According to r²SCAN, AgAsF6 (space group P-31c) has an electron–LO-phonon coupling constant α_e of 4.28, an e⁻ polaron binding energy of 145 meV, a polaron effective mass m*_p (electron) of 1.7 m_0, a hole Fröhlich parameter α_h of 23.2 and an average ħω_LO of 32 meV. According to r²SCAN+rVV10 and r²SCAN, SnIr2S5 (space group P2/m) has an electron–LO-phonon coupling constant α_e of 0.494, an e⁻ polaron binding energy of 14 meV, a polaron effective mass m*_p (electron) of 1.5 m_0 and an average ħω_LO of 28 meV. According to r²SCAN+rVV10 and r²SCAN, bulk Janus 3R-MoSeS has an electron–LO-phonon coupling constant α_e of 0.023, an e⁻ polaron binding energy of 0.78 meV, a polaron effective mass m*_p (electron) of 0.65 m_0, a hole Fröhlich parameter α_h of 0.025, a hole-polaron binding energy E_b of 0.88 meV and a polaron-renormalised hole mass of 0.82 m_0. At the r²SCAN level, MgScRhO4 (space group Imma) shows an electron–LO-phonon coupling constant α_e of 1.53, an e⁻ polaron binding energy of 104 meV, a polaron effective mass m*_p (electron) of 0.91 m_0, a hole Fröhlich parameter α_h of 2.51, a hole-polaron binding energy E_b of 175 meV and a polaron-renormalised hole mass of 3.0 m_0. At the r²SCAN level, Nb2NiRuSn2 (space group I-42d) shows an electron–LO-phonon coupling constant α_e of 0.225, an e⁻ polaron binding energy of 7.6 meV, a polaron effective mass m*_p (electron) of 0.77 m_0, a hole Fröhlich parameter α_h of 0.176, a hole-polaron binding energy E_b of 6.0 meV and a polaron-renormalised hole mass of 0.49 m_0. At the r²SCAN level, CsNbB2O6 (space group Pmn21) shows an electron–LO-phonon coupling constant α_e of 3.37, an e⁻ polaron binding energy of 232 meV, a polaron effective mass m*_p (electron) of 2.2 m_0 and an average ħω_LO of 65 meV. At the r²SCAN level, Zr2NiRuBi2 (space group I-42d) shows an electron–LO-phonon coupling constant α_e of 0.271, an e⁻ polaron binding energy of 7.8 meV, a polaron effective mass m*_p (electron) of 0.70 m_0, a hole Fröhlich parameter α_h of 0.232, a hole-polaron binding energy E_b of 6.7 meV and a polaron-renormalised hole mass of 0.51 m_0. At the r²SCAN level, YAuO3 (space group P21/m) shows an electron–LO-phonon coupling constant α_e of 1.80, an e⁻ polaron binding energy of 95 meV, a polaron effective mass m*_p (electron) of 1.7 m_0, a hole Fröhlich parameter α_h of 2.33, a hole-polaron binding energy E_b of 121 meV and a polaron-renormalised hole mass of 2.7 m_0. At the r²SCAN+rVV10 and r²SCAN level, ZnSnSbP (space group Cc) shows an electron–LO-phonon coupling constant α_e of 0.044, an e⁻ polaron binding energy of 1.4 meV, a polaron effective mass m*_p (electron) of 0.054 m_0, a hole Fröhlich parameter α_h of 0.100, a hole-polaron binding energy E_b of 3.2 meV and an average ħω_LO of 32 meV. At the r²SCAN level, Li3AlF6 (space group Pna21) shows an electron–LO-phonon coupling constant α_e of 4.46, an e⁻ polaron binding energy of 339 meV, a polaron effective mass m*_p (electron) of 2.1 m_0, a hole Fröhlich parameter α_h of 12.9 and an average ħω_LO of 71 meV. At the r²SCAN level, α-CdCrO4 shows an electron–LO-phonon coupling constant α_e of 4.30, an e⁻ polaron binding energy of 209 meV, a hole Fröhlich parameter α_h of 3.03, a hole-polaron binding energy E_b of 142 meV, a polaron-renormalised hole mass of 2.8 m_0 and an average ħω_LO of 45 meV. According to r²SCAN+rVV10 and r²SCAN, YInSeS (space group P-6m2) has an electron–LO-phonon coupling constant α_e of 1.61, an e⁻ polaron binding energy of 37 meV, a polaron effective mass m*_p (electron) of 0.65 m_0, a hole Fröhlich parameter α_h of 1.27, a hole-polaron binding energy E_b of 29 meV and a polaron-renormalised hole mass of 0.36 m_0. At the r²SCAN level, Na4Ga3Ge3O12I (space group P-43n) shows an electron–LO-phonon coupling constant α_e of 2.67, an e⁻ polaron binding energy of 121 meV, a polaron effective mass m*_p (electron) of 0.73 m_0 and an average ħω_LO of 44 meV. At the r²SCAN level, ZnAl2Se4 (space group I-4) shows an electron–LO-phonon coupling constant α_e of 0.528, an e⁻ polaron binding energy of 20 meV, a polaron effective mass m*_p (electron) of 0.24 m_0, a hole Fröhlich parameter α_h of 1.33 and a hole-polaron binding energy E_b of 50 meV. At the r²SCAN level, LiBC (space group P63/mmc) shows an electron–LO-phonon coupling constant α_e of 0.258, an e⁻ polaron binding energy of 21 meV and an average ħω_LO of 82 meV. According to r²SCAN, RhSbTe (space group P213) has an electron–LO-phonon coupling constant α_e of 0.312, an e⁻ polaron binding energy of 7.9 meV, a hole Fröhlich parameter α_h of 0.121 and a hole-polaron binding energy E_b of 3.1 meV. According to r²SCAN, ErBi2O4I (space group P4/mmm) has an electron–LO-phonon coupling constant α_e of 1.21, an e⁻ polaron binding energy of 50 meV, a polaron effective mass m*_p (electron) of 0.29 m_0 and an average ħω_LO of 42 meV. At the r²SCAN level, Na4Al3Si3O12I (space group P-43n) shows an electron–LO-phonon coupling constant α_e of 2.92, an e⁻ polaron binding energy of 150 meV, a polaron effective mass m*_p (electron) of 0.84 m_0 and an average ħω_LO of 49 meV. According to r²SCAN, ilmenite-type ZnSiO3 has an electron–LO-phonon coupling constant α_e of 1.61, an e⁻ polaron binding energy of 136 meV, a polaron effective mass m*_p (electron) of 0.50 m_0, a hole Fröhlich parameter α_h of 5.86 and an average ħω_LO of 83 meV. At the r²SCAN level, RuP3 (space group P-1) shows an electron–LO-phonon coupling constant α_e of 0.242, an e⁻ polaron binding energy of 11 meV, a polaron effective mass m*_p (electron) of 0.72 m_0, a hole Fröhlich parameter α_h of 0.348, a hole-polaron binding energy E_b of 15 meV and a polaron-renormalised hole mass of 1.3 m_0. At the r²SCAN level, Hf2Pd2GaBi (space group I-42d) shows an electron–LO-phonon coupling constant α_e of 0.169, an e⁻ polaron binding energy of 3.8 meV, a polaron effective mass m*_p (electron) of 0.54 m_0, a hole Fröhlich parameter α_h of 0.191, a hole-polaron binding energy E_b of 4.3 meV and an average ħω_LO of 23 meV. According to r²SCAN, Cu2InAlS4 (space group I-4) has an electron–LO-phonon coupling constant α_e of 0.319, an e⁻ polaron binding energy of 13 meV, a polaron effective mass m*_p (electron) of 0.21 m_0, a hole Fröhlich parameter α_h of 0.882, a hole-polaron binding energy E_b of 35 meV and an average ħω_LO of 39 meV. At the r²SCAN level, Ca4AsPO (space group I4mm) shows an electron–LO-phonon coupling constant α_e of 1.25, an e⁻ polaron binding energy of 45 meV, a polaron effective mass m*_p (electron) of 0.41 m_0, a hole Fröhlich parameter α_h of 1.83, a hole-polaron binding energy E_b of 66 meV and a polaron-renormalised hole mass of 1.2 m_0. According to r²SCAN, BiZnO3 (space group R3) has an electron–LO-phonon coupling constant α_e of 2.08, an e⁻ polaron binding energy of 115 meV, a polaron effective mass m*_p (electron) of 1.8 m_0, a hole Fröhlich parameter α_h of 3.22, a hole-polaron binding energy E_b of 181 meV and a polaron-renormalised hole mass of 6.3 m_0.